Calculated properties

tantalum vanadium oxide (TaVO4) (No. 109) by r²SCAN+U (remark: not an altermagnet) => spin polarisation of a current along its best direction 0.00 %, largest altermagnetic splitting 0.00 eV, mean altermagnetic splitting 0.000 eV